Calculated properties

[r2SCAN+U] triclinic MnVO3 [P-1]: Bader partial charge averaged over Mn sites = 1.58 e, Bader partial charge averaged over V sites = 2.17 e, Bader partial charge averaged over O sites = -1.25 e
[DFT (r2SCAN)] monoclinic Zr5Ir [C2/m]: unscreened free-electron (Drude) plasma energy = 4.03 eV, lowest of the three principal unscreened plasma energies = 3.37 eV, lowest plasmon energy = 17.07 eV, −ε′/ε″ (633 nm) = 0.11, percentage of solar radiation absorbed by an opaque slab = 37 %, daylight transmittance of a 10 nm film = 20 %
[r2SCAN+rVV10] Sc5Te6 [C2/m]: plasma frequency ωp = 3.46 eV, Fermi velocity vF (rms) = 4.64 ×10⁵ m/s, ρλ = 20.1 ×10⁻¹⁶ Ω m², min. plasma freq. = 3.20 eV, maximum plasma energy ħω_p = 3.80 eV, ρλ product along the best axis = 16.8 ×10⁻¹⁶ Ω m²
[DFT (r2SCAN)] tetragonal Y2TiIr4P3 [P-4m2]: spectral position of the reflectivity minimum = 660 nm, reflectivity at the dip = 39 %
[r2SCAN+rVV10] amorphous Si29.4B4.8O65.9 (remark: a learned potential made the glass; this method failed its lab check; its conductivities tend to be low): κAF at 600 K = 1.06 W/(m·K)
[DFT (r2SCAN)] tetragonal Hf2TiIn [P4/mmm]: bulk modulus B = 100 GPa
[DFT (r2SCAN)] AgSnTlS3 [Cmcm], +1.6% biaxial strain in the (001) plane, other dimensions held: avg. NN distance rNN = 2.532 Å, distance from tin to the closest atom in its first coordination shell = 2.617 Å, distance from tin to the furthest atom in its first coordination sphere = 3.078 Å
[mTASK] Ba3SnO4 [Amm2]: conduction-band effective mass = 0.92 m_e
[DFT (r2SCAN)] orthorhombic Ca6AgAl2 [Immm]: mean atomic volume = 32.3 Å³/atom
[DFT (r2SCAN)] tetragonal Ti5MnCo4 [P4/mmm]: R at λ = 450 nm = 56 %, R at λ = 550 nm = 52 %, R at λ = 633 nm = 52 %, R at λ = 650 nm = 51 %
[DFT (r2SCAN)] cubic AuSnSb [F-43m]: mean atomic volume = 26.1 Å³/atom
[hybrid DFT (HSE06)] trigonal PmPdSbO6 [P-31c] (remark: 4f levels left out): calculated lowest direct bandgap = 3.61 eV, calculated band-gap energy (incl. SOC) = 3.60 eV, calculated minimum direct band gap with spin-orbit coupling = 3.61 eV
[hybrid DFT (HSE06)] rhombohedral BAlPSb [R3m]: conduction-band effective mass = 0.31 m_e
[DFT (PBEsol)] hexagonal CoAl3 [P6_3/mmc], uniaxially strained by +0.75% along [0001]: electronic DOS in a window of about ±0.2 eV centered on the Fermi energy = 0.209 states/eV per atom, ΔE vs. the undeformed cell = 0.697 meV atom⁻¹, tension-positive uniaxial stress = 2.107 GPa
[DFT (r2SCAN)] SrNi2Cu4 [I4/mmm]: asymmetry parameter of the electric field gradient at Cu = 0.95, size of the Cu NMR quadrupolar coupling CQ = 25.6 MHz, frequency of the uppermost Cu NQR line = 14.6 MHz
[DFT (r2SCAN)] Rb2PbO3 [Pnma]: conduction-band effective mass = 0.51 m_e